{"compound": "BaSi2O5", "space_group": "Pnma", "method": "r2SCAN meta-GGA", "bandgap temperature coefficient dE_g/dT at 300 K [meV/K]": -1.57, "energy gap shift due to zero-point motion [meV]": -694, "Eg(300 K) − Eg(static lattice) [meV]": -1005, "change in band gap from 0 to 300 K [meV]": -311, "mean ε∞": 2.60}
{"compound": "V12Ga3Sb", "space_group": "Pmmm", "method": "r2SCAN meta-GGA", "formation energy per atom [eV/atom]": -0.24}
{"compound": "Ba6IrBi2", "space_group": "P21/c", "method": "r2SCAN+rVV10", "principal EFG component Vzz at the Bi site [×10²¹ V/m²]": -11.6, "Bi-site field-gradient asymmetry parameter": 0.46, "modulus of the bismuth nuclear quadrupole coupling e²Qq/h [MHz]": 118, "highest Bi NQR frequency [MHz]": 19.3}
{"compound": "NaSi2N3", "space_group": "P61", "method": "r2SCAN meta-GGA", "magnetic moment per atom [μ_B/atom]": 0.00}